{"formula": "CsCl-type RhIn", "sg": "Pm-3m", "xc": "r2SCAN, with independent particles", "film extinction coefficient at 193 nm": 1.90, "film RI at 193 nm": 2.70, "thickness needed to block 193 nm light to OD 3 [nm]": 54}
{"formula": "Ir3Ge2Te", "sg": "P21/c", "xc": "r2SCAN, with independent particles", "film extinction coefficient at 193 nm": 2.39, "film RI at 193 nm": 2.34, "thickness needed to block 193 nm light to OD 3 [nm]": 43}
{"formula": "GdIr2Ga2", "sg": "P4/nmm", "xc": "r2SCAN, with independent particles", "film extinction coefficient at 193 nm": 1.74, "film RI at 193 nm": 1.77, "thickness needed to block 193 nm light to OD 3 [nm]": 62}
{"formula": "Mn4BeB3", "sg": "Imm2", "xc": "r2SCAN, with independent particles", "film extinction coefficient at 193 nm": 1.92, "film RI at 193 nm": 1.87, "thickness needed to block 193 nm light to OD 3 [nm]": 55}
{"formula": "Mg3Ag7Ga2", "sg": "I4/mmm", "xc": "r2SCAN, with independent particles", "film extinction coefficient at 193 nm": 1.37, "film RI at 193 nm": 0.90}
{"formula": "Ca5MgZn8O2N8", "sg": "R-3m", "xc": "r2SCAN with the gap of HSE06, with independent particles", "film extinction coefficient at 193 nm": 1.25, "film RI at 193 nm": 2.27}
{"formula": "Mn5B6", "sg": "Cmmm", "xc": "r2SCAN, with independent particles", "film extinction coefficient at 193 nm": 1.85, "film RI at 193 nm": 1.98, "thickness needed to block 193 nm light to OD 3 [nm]": 57}